When Bi₂MgSn (I4̄2d) is calculated with DFT (r2SCAN), the unit cell volume is 604.6 Å³ and the number of atoms in the cell is 16. When Ba₂NSbSn (R3m) is calculated with rev-vdW-DF2, the unit cell volume (hexagonal axes) is 462.1 Å³ and the number of atoms in the cell is 15. We ran PET-MAD-S 1.6 (machine-learned potential) on BRu (Immm) and found that its unit cell volume (8 atoms) is 81.48 Å³. We ran DFT (r2SCAN) on InN₆Sc₄Y (Cm) and found that its cell volume V is 293.6 Å³ and its number of formula units Z is 2. When Mn3ZnF8 (P2/m) is calculated with DFT (LDA), the cell volume V (12 atoms) is 145.0 Å³. We ran PET-MAD-S 1.6 (machine-learned potential) on NaCl-type InSe and found that its conventional cell volume (Z = 4) is 202.0 Å³. When β-Na₂S₂ (P6₃/mmc) is calculated with revPBE+D3, the unit cell volume is 166.4 Å³ and the number of atoms in the cell is 8. When InCuNiSn (F-43m) is calculated with DFT (PBEsol), the volume of the unit cell is 272.1 Å³, the number of atoms in the cell is 16 and the volume per atom is 17.01 Å³. When Mo₄O₁₁ (Cc) is calculated with r2SCAN+U, the unit cell volume is 3694 Å³ and the number of formula units Z is 16. We ran DFT (r2SCAN) on SrVN2 (P21/c) and found that its cell volume V is 240.1 Å³ and its number of formula units Z is 4. When Al₆RuSi₂ (P6̄2m) is calculated with DFT (r2SCAN), the cell volume V (9 atoms) is 141.8 Å³. We ran r2SCAN+D3(BJ)-ATM on InGa3N3As (Amm2) and found that its cell volume (16 atoms) is 236.4 Å³ and its volume per atom is 14.78 Å³. We ran DFT (PBE) on Ce2IrIn8 (P4/mmm) and found that its volume of the conventional unit cell is 273.7 Å³ and its number of formula units Z is 1. When BiCu₂In (Pmmn) is calculated with DFT (r2SCAN), the unit cell volume (8 atoms) is 158.7 Å³. When Pd₂PtZn₃Zr₃ (P6̄2m) is calculated with DFT (r2SCAN), the cell volume (9 atoms) is 155.8 Å³. When Mg₂PtSi₂ (P4/mbm) is calculated with mBEEF, the cell volume is 164.1 Å³ and the number of atoms in the cell is 10. We ran DFT (r2SCAN) on CaCuLaPd (Amm2) and found that its conventional cell volume (Z = 2) is 196.1 Å³. When infinite-layer CaCuO₂ is calculated with DFT (r2SCAN), the unit-cell volume (4 atoms) is 46.49 Å³. When Hf2InC MAX phase (P63/mmc) is calculated with DFT (PBEsol), the unit-cell volume (Z = 2) is 138.1 Å³. When FeSSe (P2₁3) is calculated with hybrid DFT (HSE06), the cell volume V (12 atoms) is 176.4 Å³. When Cs2UO4 (I4/mmm) is calculated with DFT (r2SCAN), the volume of the conventional unit cell is 290.3 Å³, the number of atoms in the cell is 14 and the volume per atom is 20.73 Å³. We ran HSE12s on LiPtTaZn (F4̄3m) and found that its cell volume is 229.3 Å³ and its number of formula units Z is 4. When Cu₂Ge₂Te₃ (P3₂) is calculated with r2SCAN+rVV10, the unit cell volume (42 atoms) is 1086 Å³. When BCNa (P6̄m2) is calculated with DFT (r2SCAN), the unit cell volume (Z = 1) is 28.29 Å³. We ran DFT (PBE) on AlW₂ (Fmmm) and found that its volume of the conventional unit cell is 190.0 Å³ and its number of atoms in the cell is 12. We ran DFT (LDA) on Sb2Te (P4/nmm) and found that its cell volume V (6 atoms) is 171.2 Å³. When Cl₄CrLi₂ (C2/m) is calculated with DFT (PBE), the volume of the conventional unit cell is 286.6 Å³ and the number of formula units Z is 2. When Ge₃Nb₄Ti (I4/mcm) is calculated with PET-OMAD-S (machine-learned potential), the unit cell volume is 514.1 Å³, the number of formula units Z is 4 and the volume per atom is 16.06 Å³. When Ga₂O₁₁Si₃Sn (P1) is calculated with MACE-MPA-0+D3(BJ) (machine-learned potential), the unit cell volume (Z = 1) is 237.1 Å³. We ran Stillinger-Weber (force field) on CdHgSSe (R3m) and found that its volume of the unit cell (hexagonal axes, 12 atoms) is 317.1 Å³ and its volume per atom is 26.43 Å³. When CMgSn₃ (Pm3̄m) is calculated with MS-PBEl, the conventional cell volume is 109.3 Å³, the number of atoms in the cell is 5 and the volume per atom is 21.86 Å³. We ran r2SCAN+rVV10 on PdRhSc₂ (P4/mmm) and found that its cell volume V is 68.06 Å³, its number of atoms in the cell is 4 and its volume per atom is 17.02 Å³.